Computed values

Crystal	Symmetry	Theory	n(Pd 4d) per atom summed over filled states	Centre of gravity of the occupied Pd 4d states with respect to the Fermi energy [eV]	n(Au 5d) per atom summed over filled states	Centre of gravity of the occupied Au 5d states with respect to the Fermi energy [eV]	n(Sn 5s) per atom summed over filled states	Centre of gravity of the occupied Sn 5s states with respect to the Fermi energy [eV]
SrPdAuSn$_2$	P4/nmm	r2SCAN meta-GGA	9.4	-3.42	9.7	-4.82	1.6	-7.48